{"compound": "cubic Ni4RuZr", "space_group": "F-43m", "method": "r2SCAN", "bulk elastic modulus [GPa]": 202}
{"compound": "ZnSe", "space_group": "F-43m", "system": "Be migration by the vacancy mechanism, zinc-blende, on Zn's site, paired with a vacancy of Zn, charge -2", "method": "r2SCAN", "energy barrier for three-dimensional migration [eV]": 1.61, "max. ETS over solute jumps [eV]": 1.61}